Calculated properties

ErCoGe (Pnma) by r2SCAN => largest sphere-integrated spin magnetic moment (4f moments omitted) 1.21 Bohr magnetons, energy of the lowest competing magnetic order relative to the lowest altermagnetic order -2.7 meV per magnetic atom
ErCoSi (Pnma) by r2SCAN => largest sphere-integrated spin magnetic moment (4f moments omitted) 0.96 Bohr magnetons, mean spin-splitting energy over the uppermost 1 eV of the occupied bands 0.043 eV, average spin splitting within 1 eV above the conduction band minimum 0.060 eV, largest transport spin polarization 17 %, energy of the lowest competing magnetic order relative to the lowest altermagnetic order 14 meV per magnetic atom
Pr$_2$CuO$_4$ (Cmce) by r2SCAN+U => largest sphere-integrated spin magnetic moment (4f moments omitted) 0.61 Bohr magnetons, mean spin-splitting energy over the uppermost 1 eV of the occupied bands 0.014 eV, average spin splitting within 1 eV above the conduction band minimum 0.006 eV, energy of the lowest competing magnetic order relative to the lowest altermagnetic order 0.0 meV per magnetic atom